Simulation summary

When orthorhombic CsAgCl₂ is calculated with PET-OMat-S (machine-learned potential), the cell volume is 504.6 Å³ and the number of formula units Z is 4.